DFT results

At the r2SCAN+rVV10 level, HgGeMoBr6 [P-1] shows a unit cell volume (Z = 4) of 1144 Å³.
At the DFT-PBE level, YIn2GaN4 [Pmm2] shows a unit cell volume of 102.5 Å³ and a number of atoms in the cell of 8.
At the DFT-r2SCAN level, Ba2CuAg3O4 [C2/m] shows a unit cell volume (20 atoms) of 360.8 Å³.
According to DFT-r2SCAN, Ni5Al6 [Immm] has a unit cell volume of 275.2 Å³ and a number of formula units Z of 2.